Simulation summary

MgNiGe₂O₆ (C2/c, no. 15); r²SCAN+U; separation of the two highest valence bands in the VBM spin channel: 0.06 eV
Sr₂YGaCr₂O₇ (Ima2, no. 46); r²SCAN+U; separation of the two highest valence bands in the VBM spin channel: 0.14 eV
In₂IrO₆ (P4₂/mnm, no. 136); r2SCAN; separation of the two highest valence bands in the VBM spin channel: 0.00 eV
FrCoTiOF₅ (Imma, no. 74); r²SCAN+U; separation of the two highest valence bands in the VBM spin channel: 0.00 eV
SrLaMnTiO6 (Pc); r²SCAN+U; separation of the two highest valence bands in the VBM spin channel: 0.00 eV
EuCuF₆ (R3̄, no. 148); r2SCAN; separation of the two highest valence bands in the VBM spin channel: 0.01 eV
RbURuO₆ (Imma, no. 74); r2SCAN; separation of the two highest valence bands in the VBM spin channel: 0.04 eV
K₃FeS₃ (P2₁/c, no. 14); r²SCAN+rVV10; separation of the two highest valence bands in the VBM spin channel: 0.00 eV
MgNi₂Fe₃Sb(PO₄)₆ (P1, no. 1); r²SCAN+U; separation of the two highest valence bands in the VBM spin channel: 1.61 eV; absolute energy difference between the majority- and minority-spin VBMs: 0.02 eV
K₂PbNpSe₄ (P2/m, no. 10); r²SCAN+rVV10; separation of the two highest valence bands in the VBM spin channel: 0.23 eV
Bi6VO8(PO4)2 (C2); r²SCAN+U; separation of the two highest valence bands in the VBM spin channel: 0.61 eV
LiCuMnCl6 (P42nm); r²SCAN+U; separation of the two highest valence bands in the VBM spin channel: 0.16 eV
Cr₂Si₂O₇ (C2/m, no. 12); r²SCAN+U; separation of the two highest valence bands in the VBM spin channel: 0.14 eV
CdMnIn2Cl6 (R-3); r²SCAN+U+rVV10; separation of the two highest valence bands in the VBM spin channel: 0.00 eV
Sr5Ru4O15 (P-3c1); r2SCAN; separation of the two highest valence bands in the VBM spin channel: 0.00 eV
Na2Cu2US4 (C2/m); r2SCAN; separation of the two highest valence bands in the VBM spin channel: 0.46 eV